First-principles data

We ran DFT (PBEsol) on C40 CrSi2 (space group P6222) (+4.5% uniaxial strain along [11-20]) and found that its lowest Γ-point phonon frequency excluding acoustic modes (imaginary reported as negative) is 196.5 1/cm.
We ran MACE-MPA-0 (machine-learned potential) on Hf4Si2CN (space group P-3m1) and found that its lowest Γ-point phonon frequency excluding acoustic modes (imaginary reported as negative) is 60.29 1/cm.
When In<sub>6</sub>NP<sub>4</sub>As (space group P3m1, no. 156) is calculated with PET-OMat-S (machine-learned potential), the lowest Γ-point phonon frequency excluding acoustic modes (imaginary reported as negative) is 30.49 1/cm.
When HfSc<sub>2</sub>Te<sub>4</sub> (space group Cmmm, no. 65) (+1% (001) biaxial strain) is calculated with r2SCAN meta-GGA, the lowest Γ-point phonon frequency excluding acoustic modes (imaginary reported as negative) is 33.55 1/cm.